Computed values

## La2TbTiO6 (space group Pmc21)
PET-OMat, harmonic, at constant volume, on a structure that the potential relaxed and DFT didn't results
lattice specific heat Cv at 298 K (harmonic phonons, ML potential): 212 J/(mol K)

## HfNi4As4 (space group C2/m)
PET-MAD, harmonic, at constant volume, on a structure that the potential relaxed and DFT didn't results
lattice specific heat Cv at 298 K (harmonic phonons, ML potential): 211.5 J/(mol K)

## Nb4Si3 (space group C2/c)
PET-MAD, harmonic, at constant volume, on a structure that the potential relaxed and DFT didn't results
lattice specific heat Cv at 298 K (harmonic phonons, ML potential): 154.0 J/(mol K)

## Nd2O2(O2) (space group C2/m)
a learned potential, harmonic, at constant volume, without any electrons' part, on a structure that the potential relaxed and DFT didn't results
lattice specific heat Cv at 298 K (harmonic phonons, ML potential): 122.4 J/(mol K)